Simulation summary

Within r²SCAN+rVV10, Pd2Pb2Ge [Cmc21] is found to have a total magnetic moment per formula unit of 0.00 μB.

Within HSE06, In2Si2O7 [C2/m] is found to have a magnetic moment of 0.00 μB/formula unit.

Ba₆YCu₃ [P3̄m1, trigonal] was studied in r²SCAN, where its total magnetic moment equals 0.31 μB per formula unit.

Within r²SCAN, YNi₄Ge₂ [Pnma, orthorhombic] is found to have a net moment of 0.00 μB/formula unit.

Y₃TiO [Pm3̄m, cubic] was studied in LDA (remark: doubtful), where its net magnetic moment equals 0.00 μB/formula unit.

Na2LaPdBi4 [P4/nmm] was studied in r²SCAN+rVV10, where its total magnetic moment equals 0.00 μB per formula unit.

MoSn₂ [P6₂22, hexagonal] was studied in r²SCAN+rVV10, where its magnetic moment per formula unit equals 0.00 μB.

Within r²SCAN, ZrV₂O₇ [P6₃/mmc, hexagonal] is found to have a total spin moment per formula unit of 0.00 μB.

Within PBE, NdRuSi [P4/nmm, tetragonal] (remark: 4f moments left out) is found to have a total magnetic moment of 0.00 μB per formula unit.

Within r²SCAN+rVV10, BeSeO₄ [I4̄, tetragonal] is found to have a total magnetic moment of 0.00 μB per formula unit.

Rb₃Ag₃Bi₂ [R3̄m, rhombohedral] was studied in r²SCAN+rVV10, where its total magnetic moment equals 0.00 μB/formula unit.

Within r²SCAN, Ho₅Ni₃Be [C2/m, monoclinic] (remark: 4f moments left out) is found to have a total magnetic moment of 0.44 μB per formula unit.

CuGa2Si2 [Cmcm] was studied in r²SCAN, where its net magnetisation per formula unit equals 0.00 μB.

Pt₃Ge [C2/m, monoclinic] was studied in r²SCAN, where its magnetic moment equals 0.00 μB per formula unit.

Within r²SCAN, ScCoSb [P6̄2m, hexagonal] is found to have a total spin moment of 0.00 μB per formula unit.

Within LDA, NpIr₂ [R3̄m, rhombohedral] is found to have a magnetic moment of 0.00 μB per formula unit.